PBEsol+DMFT predicts that the tin molybdenum sulfide SnMo2S8 [P-3m1] has an electronic heat capacity coefficient γ of 3.52 mJ/(mol K²).
DFT-r2SCAN predicts that intermetallic BaSrIn [Pnma] has an energy above hull of 21 meV/atom, a cohesive energy of 2.49 eV/atom, a states at Fermi level of 1.29 per eV per atom, an unenhanced Sommerfeld coefficient of 9.09 mJ/(mol K²) and a density of 4.47 g/cm³.